Calculated properties

1. FeNi4Ge3 (P4/mmm): DFT-PBEsol (remark: another spin order may be lower) total spin moment 3.50 μB per formula unit
2. In2SnBr6 (#146): HSE06+D3 magnetic moment 0.00 μB per formula unit
3. Zr5MnSb2 (#140): hybrid DFT (HSE06) (remark: other calculations of this phase find no net moment) net moment per formula unit 1.82 μB
4. La4N2Br (#166): r2SCAN+rVV10 magnetic moment 0.00 μB per formula unit
5. Fe2CoIr (#225): r2SCAN+rVV10 magnetic moment 9.2 μB/formula unit
6. Cu2ZrF8 (#97): HISS (remark: another spin order may be lower) net moment 2.00 μB per formula unit
7. L12 TiCo3 (Pm-3m): DFT-PBEsol magnetic moment per formula unit 2.37 μB
8. Co8IrAg2Cu (#6): DFT-PBEsol (remark: another spin order may be lower) total magnetic moment per formula unit 13.20 μB
9. La5Pd4S (#71): DFT-PBEsol total spin moment per formula unit 0.00 μB
10. YOsH6 (#166): hybrid DFT (HSE06) (remark: another spin order may be lower) magnetic moment per formula unit 1.00 μB
11. CoRu3Ni2Si3 (#119): DFT-PBEsol (remark: another spin order may be lower) net magnetic moment per formula unit 1.75 μB
12. Sc3AlN2 (#194): r2SCAN+rVV10 net moment per formula unit 0.00 μB